DFT results

According to r2SCAN+rVV10, MoKrI₃ (Pmma) has a unit cell volume (10 atoms) of 379.9 Å³ and a volume per atom of 37.99 Å³. According to r2SCAN, CuAu₅ (C2/m) has a unit cell volume of 199.8 Å³ and a number of atoms in the cell of 12. According to r2SCAN+rVV10, Os₃P₃Te₂Se (P2₁/c) has a unit cell volume of 650.2 Å³, a number of formula units Z of 4 and a volume per atom of 18.06 Å³. At the r2SCAN+D3(BJ) level, Sb₃B₅N₈ (P3m1) shows a unit cell volume (Z = 1) of 187.1 Å³. According to r2SCAN+D4+SOC, Cs₃RbAg₂P₂ (Pm) has a unit cell volume (8 atoms) of 269.4 Å³. At the r2SCAN+rVV10 level, Y2Zn2Se5 (C2/m) shows a unit cell volume (18 atoms) of 469.6 Å³. According to PET-OMat-S (machine-learned potential), ordered AlAs₀.₂₅P₀.₇₅ (Pm-3m) has a unit cell volume (8 atoms) of 135.7 Å³ and a volume per atom of 16.96 Å³. At the PBEsol level, Mn₃Ga₂Si₄ (Cmcm) shows a unit cell volume (Z = 4) of 451.4 Å³. At the r2SCAN+rVV10 level, Ni₄BiSn₂Sb (I4/mmm) shows a unit cell volume (16 atoms) of 288.4 Å³. According to r2SCAN+U, MgFeMo₂O₈ (P2/c) has a unit cell volume of 264.5 Å³ and a number of formula units Z of 2. At the r2SCAN+D3(BJ) level, Ba₃As₂O₈ (R-3m) shows a unit cell volume (hexagonal axes) of 608.8 Å³ and a number of atoms in the cell of 39. According to r2SCAN, lithium aluminum oxide (P6₃mc) has a unit cell volume (Z = 2) of 64.80 Å³ and a volume per atom of 8.100 Å³.